First-principles data

Within PBEsol+DMFT at 600 K with a fixed double counting, GaNiSn (F-43m, cubic) is found to have a minimum of the magnetic-ion character at the VBM and at the CBM (DMFT, 0 if gapless or if the gap is set by a wide band) of 0.00 %.
La6PdTe5 (C2/m) was studied in r2SCAN+rVV10, where its intraband plasma frequency equals 1.56 eV, its r.m.s. Fermi speed equals 2.48 ×10⁵ m/s, its product of resistivity and mean free path equals 54.0 ×10⁻¹⁶ Ω m², its lowest Drude plasma frequency equals 1.43 eV, its largest principal plasma frequency equals 1.67 eV and its ρ × λ (best axis) equals 48.0 ×10⁻¹⁶ Ω m².
LaAgMo2O8 (silver lanthanum molybdate) (I-4, tetragonal) was studied in DFT-PBEsol, where its incompressibility equals 81 GPa.
Within r2SCAN+rVV10, cubic potassium hexabromoplatinate(IV) (Fm-3m, cubic) is found to have an energy above hull (E_hull) of 0.0 meV per atom, an E_coh per atom of 3.02 eV atom⁻¹, a mass per unit volume of 4.67 g/cm³ and an E_form (SOC) of -1.141 eV atom⁻¹. In experiments on it, the density is 4.66 g/cm³ and the formation enthalpy is -1021.3 kJ/mol (298 K).
In on Cd's site in Cu2CdSiSe2S2 (C2) (in the growth that favours it most) was studied in r2SCAN with HSE06 band edges, where its formation energy (charge +1, Fermi level at VBM) equals -0.33 eV and its formation energy (charge -1, Fermi level at VBM) equals 3.00 eV.
C11H14Cl2F4N2OOs (P-1, triclinic) was studied in r2SCAN+rVV10, where its energy above hull (E_hull) equals 245 meV per atom, its E_coh per atom equals 4.62 eV atom⁻¹, its mass per unit volume equals 2.50 g/cm³ and its E_form (SOC) equals -0.484 eV atom⁻¹.
Cl6InNaSr (P-31c, trigonal) was studied in r2SCAN+rVV10, where its electric field gradient V_zz at Cl equals 11.1 ×10²¹ V/m², its Cl-site field-gradient asymmetry parameter equals 0.50, its absolute value of the nuclear quadrupole coupling constant of chlorine equals 21.9 MHz and its frequency of the uppermost Cl NQR line equals 11.4 MHz.
MgNa2PaS4 (P2/m, monoclinic) was studied in DFT-HSE06, where its calculated VBM–CBM gap equals 1.53 eV.
N-type carriers in Ca2InO6V (P2_1/c, monoclinic) was studied in r2SCAN with spin–orbit coupling, where its thermopower at 300 K for a doping level of 1e+18 cm⁻³ equals -659 uV/K, its thermopower at 300 K for a doping level of 1e+19 cm⁻³ equals -462 uV/K, its thermopower at 300 K for a doping level of 1e+20 cm⁻³ equals -276 uV/K and its thermopower at 300 K for a doping level of 1e+21 cm⁻³ equals -137 uV/K.
Within r2SCAN+U, CaCr2HfO6 (R3, rhombohedral) is found to have an absolute value of the nuclear quadrupole coupling constant of hafnium of 1908 MHz and a frequency of the uppermost Hf NQR line of 409 MHz.
a (011)-oriented post-perovskite CaO3Rh surface was studied in DFT-r2SCAN, where its energy of hydrogen adsorption with the regularized-restored SCAN (r²SCAN) functional equals -1.94 eV, its ΔE_ads(CH3) at the r²SCAN level equals -0.78 eV and its E_ads(H) − E_ads(CH3) (r²SCAN) equals -1.16 eV.
sinoite (disilicon dinitride oxide) was studied in DFT-r2SCAN, where its electron Fröhlich coupling constant equals 1.09, its electron polaron stabilization energy equals 129 meV, its polaron-renormalized electron effective mass equals 0.57 m0, its hole Fröhlich coupling constant equals 2.77, its E_bind of the hole polaron equals 338 meV and its hole polaron effective mass equals 5.1 m0.
P-type conduction in As2S3 (arsenic trisulfide) (C2/m, monoclinic) was studied in r2SCAN with spin–orbit coupling (remark: The undoped crystal's own electrons and holes change the coefficient by 10 μV/K or more up to 10¹⁹ per cm³ at 900 K, and the second set's often at heavier doping and lower temperature too. Those values hang on the gap, and on giving electrons and holes the same relaxation time. r2SCAN usually makes a gap too narrow), where its thermopower at 300 K for a doping level of 1e+18 cm⁻³ equals 596 uV/K, its thermopower at 300 K for a doping level of 1e+19 cm⁻³ equals 399 uV/K, its thermopower at 300 K for a doping level of 1e+20 cm⁻³ equals 215 uV/K and its thermopower at 300 K for a doping level of 1e+21 cm⁻³ equals 72 uV/K.
Within revM11, BeGa2N4Si (I-42m, tetragonal) is found to have a calculated minimum direct energy gap of 10.51 eV.
Within PET-MAD-S 1.6 (machine-learned potential), a neutral native Mg interstitial in MgSe3TeZn3 (P3m1, trigonal) (supercell size: 32 atoms, reference: pure elements) is found to have an energy of formation of 0.98 eV.
Co2Rh5Ir3 (C2/m) was studied in DFT-r2SCAN, where its formation energy equals 0.02 eV atom⁻¹.